Simulation summary

formula; symmetry; theory; remark; result
Ga2Al2N2AsSb; Pmm2; HSE06 hybrid DFT; -; cell volume (Z = 1) 146.3 Å³
Ca2NF; I4_1/amd; MS0; -; "cell volume (16 atoms) 250.8 Å³; volume per atom 15.67 Å³"
TiZrSr2O6; P4mm; rigid-ion Morse (force field); doubtful; "cell volume 133.2 Å³; number of formula units Z 1"
AlMoTi2; Fm-3m; r2SCAN meta-GGA; -; cell volume (16 atoms) 254.1 Å³